DFT results

compound	space group	method	remark	result
ordered InP0.6As0.4	I-4m2, no. 119	GFN1-xTB (tight binding)	-	unit cell volume (20 atoms) 542.8 Å³
CaPdSn6	P4/mmm, no. 123	DFT-PBEsol	-	unit cell volume 217.7 Å³; number of formula units Z 1
NiFeF6	P4/mmm, no. 123	r2SCAN+U	-	unit cell volume (8 atoms) 108.8 Å³
Pb2HfSnO6	P4mm, no. 99	MACE-MPA-0 (machine-learned potential)	-	unit cell volume 144.0 Å³; number of atoms in the cell 10
La3Cu4Si4	Immm, no. 71	DFT-r2SCAN	-	unit cell volume 1278 Å³; number of atoms in the cell 66
tetragonal SrC2	I4/mmm	DFT-PBE	-	unit cell volume 116.0 Å³; number of atoms in the cell 6; volume per atom 19.34 Å³
ZrTiC2	P4/mmm, no. 123	DFT (LDA)	-	unit cell volume 44.54 Å³; number of formula units Z 1
ZrAl2	Fddd, no. 70	PET-OMAD-S (machine-learned potential)	-	unit cell volume (Z = 8) 442.7 Å³
Tl3U2NpSe6	C2/m, no. 12	r2SCAN+rVV10	-	unit cell volume (24 atoms) 720.7 Å³; volume per atom 30.03 Å³
CoSn3Sb3	P1, no. 1	r2SCAN+rVV10	-	unit cell volume 182.7 Å³; number of formula units Z 1; volume per atom 26.10 Å³
Sr2Y2Au2SeS5	Pm, no. 6	DFT-HSE06	-	unit cell volume 289.2 Å³; number of formula units Z 1
ordered SnS1.5Te0.5	P3m1, no. 156	BEEF-vdW	-	unit cell volume (6 atoms) 168.0 Å³; volume per atom 28.01 Å³
CoAu2Cu3	P2/m, no. 10	EAM (force field)	-	unit cell volume (6 atoms) 81.00 Å³
La2FeCoO6	P-1, no. 2	DFT-PBEsol	-	unit cell volume (10 atoms) 111.6 Å³
RbNi2F6	P-31m, no. 162	r2SCAN+rVV10	-	unit cell volume (9 atoms) 138.2 Å³
Ag2La3In	P4/mmm, no. 123	SevenNet-0 (machine-learned potential)	-	unit cell volume 175.5 Å³; number of atoms in the cell 6; volume per atom 29.26 Å³
InHf3N2	P6_3/mmc, no. 194	DFT (LDA)	-	unit cell volume (12 atoms) 172.0 Å³
Cd5Se2Te3	I-4m2	AM05+U	-	unit cell volume 642.7 Å³; number of formula units Z 2
MgTaN2	I4_1/amd, no. 141	MACE-MPA-0 (machine-learned potential)	-	unit cell volume 164.8 Å³; number of formula units Z 4; volume per atom 10.30 Å³
Si4SeS3	C2	vdW-DF2	-	unit cell volume 418.4 Å³; number of formula units Z 2
NaSr2MnH6	Fm-3m	DFT-r2SCAN	-	unit cell volume 452.4 Å³; number of formula units Z 4
SrFe31	Fm-3m, no. 225	DFT-r2SCAN	-	unit cell volume 1567 Å³; number of atoms in the cell 128; volume per atom 12.24 Å³
Sn4ZrGe3	P3m1, no. 156	GFN1-xTB (tight binding)	-	unit cell volume 233.4 Å³; number of formula units Z 1; volume per atom 29.17 Å³
tetragonal PbTiO3	P4mm, no. 99	LAK	-	unit cell volume 69.74 Å³; number of atoms in the cell 5
AgNi2Sn4	R-3m	DFT-r2SCAN	-	unit cell volume (hexagonal axes, Z = 3) 417.3 Å³; volume per atom 19.87 Å³
C12H12CuN2O7S	P-1, no. 2	r2SCAN+rVV10	-	unit cell volume 661.5 Å³; number of formula units Z 2
Lu2AsTe	P63/mmc	DFT-PBEsol	-	unit cell volume (Z = 2) 193.5 Å³
ordered In0.25Ga0.5Al0.25P	P-42m, no. 111	PET-OMAD-S+D3(BJ) (machine-learned potential)	-	unit cell volume (8 atoms) 166.9 Å³
Pr4O4Se3	Amm2, no. 38	DFT-r2SCAN	-	unit cell volume (22 atoms) 452.8 Å³; volume per atom 20.58 Å³
BaMg	Pm-3m, no. 221	PET-OMAD-S (machine-learned potential)	-	unit cell volume 78.44 Å³; number of atoms in the cell 2
Cu2TcO3	C2/m	r2SCAN+U	-	unit cell volume (Z = 4) 291.1 Å³
Ti2WS2Se4	P3m1, no. 156	GFN1-xTB (tight binding)	doubtful: it relaxed to a cell whose proportions differ from the given one's by over 8%	unit cell volume 164.6 Å³; number of atoms in the cell 9